Calculated properties

Within DFT-r2SCAN, K₂AcPu₃O₁₂ in R3̄m, No. 166 is found to have a nearest-neighbour bond length d(Pu–O) of 1.83 Å, a nearest-neighbour bond length d(K–O) of 2.68 Å and a nearest-neighbour bond length d(Ac–O) of 2.74 Å.
Within DFT-r2SCAN, Ba₁₄SrMg in Amm2, No. 38 is found to have a nearest-neighbour bond length d(Ba–Mg) of 4.10 Å, a nearest-neighbour bond length d(Ba–Sr) of 4.20 Å and a distance between nearest barium atoms of 4.26 Å.